Calculated properties

crystal, symmetry, method, result
BaSnF6, R-3, r2SCAN+rVV10, cell volume V (hexagonal axes) 340.8 Å³; number of formula units Z 3; volume per atom 14.20 Å³
sudburyite (PdSb), P63/mmc, PBE+rVV10L, unit cell volume 83.22 Å³; number of formula units Z 2
K2CdSiS4, C2, PET-OMAD-S+D3(BJ) (machine-learned potential), cell volume (16 atoms) 384.8 Å³
Au2Ag4In3Sn, Amm2, PET-OMat-S (machine-learned potential), volume of the unit cell 419.0 Å³; number of atoms in the cell 20; volume per atom 20.95 Å³
Sc7Ga(AsO4)8, C2/m, DFT (r2SCAN), unit cell volume 1203 Å³; number of formula units Z 2
FeCu2Al7, P4/mnc, DFT (r2SCAN), unit cell volume 575.2 Å³; number of formula units Z 4
Ba4N2HCl, R-3m, DFT (r2SCAN), "unit-cell volume (hexagonal axes, 24 atoms) 620.0 Å³"
Cs2ScInBr6, R-3, DFT (r2SCAN), cell volume (hexagonal axes) 1146 Å³; number of atoms in the cell 30
ZrTa2Zn, F-43m, DFT (r2SCAN), volume of the unit cell 289.6 Å³; number of atoms in the cell 16
K2ZnF4, I4/mmm, PET-MAD-S 1.6 (machine-learned potential), cell volume (14 atoms) 213.6 Å³; volume per atom 15.26 Å³
HgGa4As4Se, R3m, r2SCAN+rVV10, "conventional cell volume (hexagonal axes, 30 atoms) 707.1 Å³; volume per atom 23.57 Å³"
CaY2Te4, Imma, r2SCAN+rVV10, cell volume V (Z = 4) 954.8 Å³
Zr2CoNiSi4, Pm, DFT (PBEsol), unit cell volume 116.9 Å³; number of formula units Z 1; volume per atom 14.61 Å³
MnMoO4, I41md, DFT (r2SCAN), volume of the conventional unit cell 257.3 Å³; number of formula units Z 4
RuCuAl4, C2/m, DFT (LDA), unit cell volume 162.1 Å³; number of formula units Z 2; volume per atom 13.51 Å³
TiVO3, R3c, r2SCAN+U, volume of the unit cell (hexagonal axes) 312.0 Å³; number of atoms in the cell 30